Tl3NbSe4 in I-43m by phonons at Γ and the response to a field (r²SCAN+rVV10) -> static dielectric constant ε_s (AMSET input) 18.5, effective POP energy 13 meV
Ca3MoN3 (calcium molybdenum nitride) in #176 by DFT-r2SCAN -> magnetic moment per atom 0.13 μB/atom
BaCuTe2O7 in #40 by DFT-r2SCAN -> Cu NQCC (absolute value) 59.7 MHz, Cu NQR frequency ν_NQR (highest line) 29.9 MHz
PbFeO(BO3) in #62 by DFT-PBEsol -> single-crystal elastic constant C33 138 GPa, single-crystal elastic constant C44 65.8 GPa, single-crystal elastic constant C66 31.3 GPa
Sr2AlNbO6 in Fm-3m by DFT-PBEsol -> average electron effective mass 0.85 m₀
Sr3SiO(010) with a TaO2(110) overlayer by r²SCAN+rVV10 -> minimum atom–atom distance between film and substrate 1.90 Å
CsAgAlF6 (cesium silver aluminum fluoride) in #62 by r²SCAN shifted to the HSE06 gap -> refractive index extrapolated to infinite wavelength 1.60, ion-clamped dielectric constant 2.57, RI at 589 nm 1.68, double refraction at long wavelengths 0.233, double refraction for 589 nm light 0.362, E_onset (direct absorption, α = 1/μm) 2.81 eV
α-tungsten monocarbide by DFT-r2SCAN -> high-energy cut-off of the phonon spectrum 94 meV